First-principles data

Calculations on Sr2Cu4ZnSi3 (P-4m2, tetragonal) with r2SCAN yield an imaginary part of the interband dielectric function at 3 eV of 7.0 and an imaginary part of the interband dielectric function at 5 eV of 7.0. Calculations on LaRu2RhB2 (Cmmm, orthorhombic) with r2SCAN yield an imaginary part of the interband dielectric function at 0.5 eV of 24, an imaginary part of the interband dielectric function at 0.75 eV of 29, an imaginary part of the interband dielectric function at 1 eV of 34, an imaginary part of the interband dielectric function at 1.25 eV of 31, an imaginary part of the interband dielectric function at 1.5 eV of 22 and an imaginary part of the interband dielectric function at 2 eV of 16. Calculations on MgZrPdAg (F-43m) with r2SCAN yield an imaginary part of the interband dielectric function at 0.5 eV of 81, an imaginary part of the interband dielectric function at 0.75 eV of 34, an imaginary part of the interband dielectric function at 1 eV of 19, an imaginary part of the interband dielectric function at 1.25 eV of 14, an imaginary part of the interband dielectric function at 1.5 eV of 11 and an imaginary part of the interband dielectric function at 2 eV of 12. With r2SCAN, we obtain for Ca2PdIn8 (P4/mmm, tetragonal) an imaginary part of the interband dielectric function at 3 eV of 7.8 and an imaginary part of the interband dielectric function at 5 eV of 4.6. With r2SCAN, we obtain for ordered RhSn0.75Ge0.25 (Pm, monoclinic) an imaginary part of the interband dielectric function at 3 eV of 11 and an imaginary part of the interband dielectric function at 5 eV of 11. With r2SCAN+rVV10, we obtain for AgTe2Se (I4mm, tetragonal) an imaginary part of the interband dielectric function at 3 eV of 7.9 and an imaginary part of the interband dielectric function at 5 eV of 3.9. Calculations on NiAuZn2 (I4/mmm, tetragonal) with r2SCAN yield an imaginary part of the interband dielectric function at 3 eV of 17 and an imaginary part of the interband dielectric function at 5 eV of 6.9. With r2SCAN, we obtain for BaZn3Ga4 (P4/mmm, tetragonal) an imaginary part of the interband dielectric function at 3 eV of 16 and an imaginary part of the interband dielectric function at 5 eV of 4.3. Calculations on ordered Ta0.5Nb0.5Au (Cmm2, orthorhombic) with r2SCAN yield an imaginary part of the interband dielectric function at 0.5 eV of 48, an imaginary part of the interband dielectric function at 0.75 eV of 34, an imaginary part of the interband dielectric function at 1 eV of 26, an imaginary part of the interband dielectric function at 1.25 eV of 29, an imaginary part of the interband dielectric function at 1.5 eV of 26 and an imaginary part of the interband dielectric function at 2 eV of 22. With r2SCAN, we obtain for Sc2IrPt (P4/mmm) an imaginary part of the interband dielectric function at 3 eV of 5.7 and an imaginary part of the interband dielectric function at 5 eV of 18. With r2SCAN, we obtain for Mg2NbB6 (P6/mmm, hexagonal) an imaginary part of the interband dielectric function at 0.5 eV of 40, an imaginary part of the interband dielectric function at 0.75 eV of 9.4, an imaginary part of the interband dielectric function at 1 eV of 3.5, an imaginary part of the interband dielectric function at 1.25 eV of 1.7, an imaginary part of the interband dielectric function at 1.5 eV of 1.5 and an imaginary part of the interband dielectric function at 2 eV of 3.9. Calculations on Co3NiRh4 (I4/mmm, tetragonal) with r2SCAN yield an imaginary part of the interband dielectric function at 3 eV of 16 and an imaginary part of the interband dielectric function at 5 eV of 5.3.